DFT results

With r2SCAN+rVV10, we obtain for C₉H₁₀F₆O₅ (P2₁) a unit-cell volume of 577.2 Å³ and a number of formula units Z of 2. With r2SCAN, we obtain for MnPd₃Be (Pm3̄m) a volume of the unit cell (5 atoms) of 73.35 Å³.